First-principles data

We ran r²SCAN on Zn2Al2S5 [C2, #5] and found that its calculated smallest direct gap is 3.52 eV.
When AgSbSe [Pnma, #62] is calculated with HSE, the calculated smallest direct gap is 0.63 eV.
We ran r²SCAN+U+rVV10 on CsHgMoCl6 [P312, #149] and found that its calculated smallest direct gap is 2.99 eV and its calculated band-gap energy (incl. SOC) is 2.95 eV.
When Cs4Sr3F10 [I4/mmm, #139] is calculated with HSE, the calculated smallest direct gap is 7.98 eV and the calculated band-gap energy (incl. SOC) is 7.93 eV.